crystal; space group; system; method; result
CoPd3Si8(100) surface; Pm-3m, no. 221; no spin; DFT (r2SCAN); work function 4.5 eV
Pd3Ag4; Immm; (100) surface, 5.6 Å film; HSEsol; computed band gap 0.0 eV